Calculated properties

1. AlSnSbO6 in #163, Al vacancy: r²SCAN with HSE06 band edges (remark: further charges may be stable) (2+/+) thermodynamic transition level above the valence band edge 0.60 eV, (2+/+) thermodynamic transition level below the conduction band edge 2.97 eV, (+/0) thermodynamic transition level above the valence band edge 1.33 eV, donor ionization energy (+/0) 2.23 eV, acceptor ionization energy (0/-) 1.64 eV, (0/-) thermodynamic transition level below the conduction band edge 1.92 eV
2. Li2GeO3 (lithium metagermanate) in #36, Cr dopant on a Li site: DD-RSH-CAM (+/-) thermodynamic transition level above the valence band edge 6.38 eV, (+/-) thermodynamic transition level below the conduction band edge 1.72 eV
3. cassiterite (tin dioxide), Ga–H defect pair (Ga_Sn–H_i): hybrid DFT (HSE06) (+/0) thermodynamic transition level above the valence band edge 0.27 eV, donor ionization energy (+/0) 2.57 eV
4. Cu2CdSiTe2S2 in #42, Cu vacancy: r²SCAN with HSE06 band edges acceptor ionization energy (0/-) 0.05 eV, (0/-) thermodynamic transition level below the conduction band edge 1.12 eV
5. monoclinic hafnium oxide in #14, S–Si defect pair (S_O–Si_Hf): PBE0 (remark: some electrons of S_O–Si_Hf(-2) may be the host's own; a level of S_O–Si_Hf may be missing) (0/2-) thermodynamic transition level above the valence band edge 5.75 eV
6. LaZn3As3 in Pnma, O on As's site, site 4c at 0.41 0.25 0.38: r²SCAN with HSE06 band edges (+/0) thermodynamic transition level above the valence band edge 0.44 eV, donor ionization energy (+/0) 0.01 eV
7. K2ZrGe2O7 in #15, antisite Zr on the Ge sublattice: r²SCAN with HSE06 band edges (+/0) thermodynamic transition level above the valence band edge 1.33 eV, donor ionization energy (+/0) 4.61 eV, (0/2-) thermodynamic transition level above the valence band edge 4.81 eV, (0/2-) thermodynamic transition level below the conduction band edge 1.13 eV
8. RbMoO3(IO3) (rubidium molybdenyl iodate) in #33, N dopant on an O site, position 4a, x/a = 0.06, y/b = 0.52, z/c = 0.97: r²SCAN with HSE06 band edges (remark: further charges may be stable) (3+/-) thermodynamic transition level above the valence band edge 1.84 eV, (3+/-) thermodynamic transition level below the conduction band edge 1.92 eV
9. Ga2O3 glass, F dopant on an O site, arithmetic mean over sites: DFT (r2SCAN) (remark: the same calculation in HSE06 failed its lab check; a learned potential made the glass; only 2 of 6 sites gave a value) (+/0) thermodynamic transition level above the valence band edge 3.36 eV, acceptor ionization energy (0/-) 2.38 eV
10. diamond cubic Si in Fd-3m, Sn on Si's site next to interstitial Co: hybrid DFT (HSE06) (remark: at or just beyond a band edge in HSE06) (+/0) thermodynamic transition level above the valence band edge 1.14 eV, donor ionization energy (+/0) 0.00 eV
11. beta-magnesium sulfate, C dopant on an O site, 8d site (0.12, 0.07, 0.34): hybrid DFT (HSE06) (2+/+) thermodynamic transition level above the valence band edge 2.64 eV, (2+/+) thermodynamic transition level below the conduction band edge 5.21 eV, (+/0) thermodynamic transition level above the valence band edge 3.40 eV, donor ionization energy (+/0) 4.44 eV, acceptor ionization energy (0/-) 4.64 eV, (0/-) thermodynamic transition level below the conduction band edge 3.20 eV
12. clinopyroxene CaZnGe2O6 in #15, Al dopant on a Ge site: r²SCAN with HSE06 band edges (remark: further charges may be stable) acceptor ionization energy (0/-) 1.48 eV, (0/-) thermodynamic transition level below the conduction band edge 3.02 eV